DFT results

| compound | space group | functional | remark | result |
|---|---|---|---|---|
| Fr2LiYbBr6 | Fm-3m, #225 | r2SCAN+rVV10 | - | total spin moment 0.00 μB per formula unit |
| trirutile CoTa2O6 | - | PBE0 | other calculations of this phase find no net moment | net magnetic moment 3.00 μB per formula unit |